- GaLiSTe in #9: r²SCAN cell volume V (Z = 4) 394.5 Å³
- Ga2Fe in #70: SevenNet-0 (machine-learned potential) cell volume V (24 atoms) 320.5 Å³
- Mo2TaB2 in #127: r²SCAN cell volume V (10 atoms) 117.7 Å³
- CuPt3Mg2Si4 in #115: r²SCAN cell volume V (Z = 1) 158.6 Å³
- Zr8Cu2FeNi in P422: HISS cell volume V 228.4 Å³, number of atoms in the cell 12, volume per atom 19.03 Å³
- RbAgMn2Br6 in C2/c: r2SCAN+U+rVV10 cell volume V 1318 Å³, number of atoms in the cell 40, volume per atom 32.94 Å³
- HfPbO3 in #46: LDA cell volume V 292.0 Å³, number of formula units Z 4, volume per atom 14.60 Å³
- Ga3AlIn2P6 in #1: PET-OMAD-S (machine-learned potential) cell volume V 261.5 Å³, number of formula units Z 1, volume per atom 21.79 Å³
- NiCoSi4 in #166: PBEsol cell volume V (hexagonal axes) 227.4 Å³, number of atoms in the cell 18, volume per atom 12.63 Å³
- PdSi in #129: PBEsol cell volume V (4 atoms) 55.86 Å³
- Sn3V2S7Se3 in #156: HSE06+D3(BJ) cell volume V (15 atoms) 310.5 Å³, volume per atom 20.70 Å³
- Rh2Co4Ni in Imm2: PBE cell volume V 167.7 Å³, number of atoms in the cell 14
- PdCuNiSn in F-43m: PBEsol cell volume V 226.7 Å³, number of formula units Z 4
- cubic PbCsBr3: PET-OMat-S (machine-learned potential) cell volume V (5 atoms) 216.7 Å³
- H4P2O2 in #4: r2SCAN+D4 cell volume V (16 atoms) 187.8 Å³, volume per atom 11.74 Å³
- TiLuO3 perovskite: r2SCAN+U cell volume V 225.6 Å³, number of formula units Z 4
- Cs2Na2MgZnO4 in C2: r²SCAN cell volume V 332.0 Å³, number of formula units Z 2, volume per atom 16.60 Å³
- CuAgRh6 in #12: PBEsol cell volume V (Z = 2) 218.0 Å³
- CdZn2Fe9 in #65: PBEsol (remark: doubtful) cell volume V (24 atoms) 275.8 Å³, volume per atom 11.49 Å³
- Ru4Ca4BC3 in #107: r²SCAN cell volume V (24 atoms) 463.0 Å³
- C5H6N2S5 in P-1: rVV10 cell volume V (36 atoms) 497.3 Å³, volume per atom 13.81 Å³
- V2NbSi in #40: r²SCAN cell volume V (Z = 4) 226.1 Å³
- TaC2O6 in #55: r2SCAN+rVV10 cell volume V 585.0 Å³, number of formula units Z 4
- Mn2Mo in C2/m: r²SCAN (remark: doubtful) cell volume V 170.4 Å³, number of formula units Z 4
- MoHfO5 in #6: r²SCAN cell volume V (Z = 2) 180.3 Å³, volume per atom 12.88 Å³
- Ni2Y3Ge4 in #12: r²SCAN cell volume V (Z = 2) 337.5 Å³, volume per atom 18.75 Å³
- SnHfMn2O6 in #146: LDA+U cell volume V (hexagonal axes) 348.9 Å³, number of formula units Z 3, volume per atom 11.63 Å³
- KRhF6 in R-3: PBEsol cell volume V (hexagonal axes, Z = 3) 355.8 Å³
- VNbB2 in #109: r²SCAN cell volume V 164.1 Å³, number of formula units Z 4
- PbCs2Cl4Br2 in #139: LDA cell volume V (Z = 2) 539.2 Å³
- V2Ca2SrO8 in #166: PBE+U cell volume V (hexagonal axes, 39 atoms) 532.7 Å³
- GeTiCSn in #156: PBE cell volume V 75.51 Å³, number of formula units Z 1